Simulation summary

r2SCAN gives Ba7LaBi2Se4 (P1) (far pair) a minimum distance between the two lanthanum atoms of 5.064 Å.